Calculated properties

[r2SCAN+rVV10] KNa2CuO2 (I4mm): conventional cell volume (12 atoms) = 197.9 Å³
[r2SCAN] NbCrMo (Imma): conventional cell volume (Z = 4) = 185.5 Å³
[r2SCAN+U+rVV10] CoWCl5 (R3m): conventional cell volume (hexagonal axes) = 1188 Å³, number of atoms in the cell = 42, volume per atom = 28.29 Å³
[r2SCAN] LaPd6In6 (Immm): unit cell volume = 504.1 Å³, number of atoms in the cell = 26
[PET-OMat-S (machine-learned potential)] IrCuAl2 (Fm-3m): unit cell volume = 217.6 Å³, number of atoms in the cell = 16
[r2SCAN] rock-salt LiCl (Fm-3m): volume of the conventional unit cell = 132.0 Å³, number of formula units Z = 4
[r2SCAN] Li2AgPSe4 (I-42m): unit cell volume = 371.9 Å³, number of formula units Z = 2
[MACE-MPA-0 (machine-learned potential)] Mn3FeP4 (Pm): unit cell volume = 90.16 Å³, number of formula units Z = 1
[r2SCAN] Mo5InB5 (Cmcm): volume of the unit cell (44 atoms) = 511.7 Å³
[PBE] fluorite-type mercury(II) fluoride: cell volume = 179.8 Å³, number of atoms in the cell = 12, volume per atom = 14.98 Å³
[LDA] hcp Ba (P63/mmc): cell volume = 106.1 Å³, number of atoms in the cell = 2
[PBEsol] Ruddlesden-Popper Ba2PbO4 (I4/mmm): unit-cell volume (Z = 2) = 247.8 Å³, volume per atom = 17.70 Å³